DFT results

At the r²SCAN level, TaSi₅Ge₆ [C2, #5] shows a unit-cell volume of 531.9 Å³, a number of formula units Z of 2 and a volume per atom of 22.16 Å³.